{"compound": "GeAs2S2Te2", "space_group": "I-4m2, #119", "method": "GGA-PBEsol", "conventional cell volume [Å³]": 334.0, "number of formula units Z": 2, "volume per atom [Å³]": 23.86}
{"compound": "Cu2BaO2", "space_group": "I41/amd, #141", "method": "HSE", "cell volume [Å³]": 333.4, "number of formula units Z": 4}